Calculated properties

Task: estimate the DFT (r2SCAN) result for WNa4O5 [P-1].
Answer: nearest neighbours (W–O) 1.85 Å and nearest neighbours (Na–O) 2.25 Å

Q: What does hybrid DFT (HSE06) give for zircon-type ScAsO4 [I41/amd]?
A: The calculated band gap is 6.00 eV.

Task: estimate the hybrid DFT (HSE06) result for PbBa3Cl8 [I4/mmm].
Answer: calculated least direct gap 5.76 eV, calculated band gap with spin-orbit coupling 4.65 eV and calculated least direct gap with spin-orbit coupling 4.89 eV

Q: What does HSEsol give for AlCdSbTe [R3m]?
A: The formation energy is -0.39 eV/atom.

Task: estimate the DFT (r2SCAN) result for Al4Ni3Mn [Cmmm].
Answer: calculated band gap 0.00 eV

Q: What does r²SCAN+rVV10 give for K2MgZn2Se4 [C2/m]?
A: The vibrational free energy (50 K) is 24 meV/atom, the vibrational free energy (100 K) is 19 meV/atom, the vibrational free energy (200 K) is -5 meV/atom, the vibrational free energy (298 K) is -40 meV/atom, the vibrational free energy (600 K) is -191 meV/atom and the vibrational free energy (1000 K) is -451 meV/atom.

Task: estimate the DFT (r2SCAN) result for CaSeO3 [P21/c] (temperature: 600 K).
Answer: lattice thermal conductivity 1.7 W/(m K), isotopically pure lattice thermal conductivity 1.7 W/(m K), lattice thermal conductivity in 100 nm grains 1.5 W/(m K), lattice thermal diffusivity 0.62 mm²/s, isochoric heat capacity 2.71 MJ/(m³ K) and heat capacity weighted anharmonic linewidth percent of frequency 6.0

Q: What does r²SCAN+U give for Cs7Co4F15 [P21/c]?
A: The formation energy is -2.73 eV/atom.

Task: estimate the DFT (PBEsol) result for Zn3Ca2S4Se [I-4m2].
Answer: calculated smallest direct gap 1.988 eV

Task: estimate the r²SCAN + spin-orbit coupling result for ZnCu2GeSe2S2 [Fmm2] (remark: The undoped crystal's own electrons and holes change the coefficient by 10 μV/K or more up to 10¹⁸ per cm³ at 600 K and up to 10¹⁹ at 900 K, and the second set's often at heavier doping and lower temperature too. Those values, of which some even have their sign reversed, hang on the gap, and on giving electrons and holes the same relaxation time. r2SCAN usually makes a gap too narrow. HSE06 gives these bands a gap of 1.13 eV).
Answer: undoped Seebeck coefficient (a, 600 K) -75 μV/K, undoped Seebeck coefficient (a, 900 K) -47 μV/K, undoped Seebeck coefficient (b, 300 K) -677 μV/K, undoped Seebeck coefficient (b, 600 K) -355 μV/K and undoped Seebeck coefficient (b, 900 K) -246 μV/K

Q: What does DFT (r2SCAN) give for In2Au3Ba [Cmcm]?
A: The states at the Fermi level per eV per atom of its element (Ba 5d) is 0.62, the states at the Fermi level per eV per atom of its element (Au 5d) is 0.093, the states at the Fermi level per eV per atom of its element (In 5s) is 0.071 and the states at the Fermi level per eV per atom of its element (In 5p) is 0.67.

Task: estimate the MACE-MPA-0 (machine-learned potential) result for Ga substituting for Ge in ThGe [Fm-3m] (1 in 16).
Answer: substitution energy 1.19 eV